Simulation summary

PET-OMat-S (machine-learned potential) predicts that barium calcium aluminum oxide (BaCaAl<sub>4</sub>O<sub>8</sub>) (space group No. 6) has a volume of the conventional unit cell of 163.7 Å³ and a number of atoms in the cell of 14.
DFT (r2SCAN) gives ScIr<sub>2</sub>Al<sub>3</sub> intermetallic (space group No. 191) a volume of the conventional unit cell (Z = 1) of 97.30 Å³ and a volume per atom of 16.22 Å³.
PET-OMat-S (machine-learned potential) predicts that cesium rubidium lutetium selenide (CsRbLu<sub>2</sub>Se<sub>4</sub>) (space group No. 12) has a volume of the conventional unit cell of 495.1 Å³ and a number of atoms in the cell of 16.
DFT-PBEsol gives Pb<sub>2</sub>GeSi<sub>9</sub>C<sub>12</sub> (space group No. 156) a volume of the conventional unit cell of 277.4 Å³ and a number of formula units Z of 1.
PET-OMat-S (machine-learned potential) gives B20 cobalt monosilicide a volume of the conventional unit cell (8 atoms) of 86.88 Å³.
hybrid DFT (HSE06) gives Mg2PtAg (space group P4/mmm) a volume of the conventional unit cell of 67.88 Å³ and a number of atoms in the cell of 4.
SOGGA predicts that Gd<sub>2</sub>Pd<sub>6</sub>In intermetallic (space group No. 164) has a volume of the conventional unit cell of 164.8 Å³ and a number of atoms in the cell of 9.
MACE-MPA-0 (machine-learned potential) gives high-temperature barium germanate a volume of the conventional unit cell of 355.8 Å³ and a number of formula units Z of 4.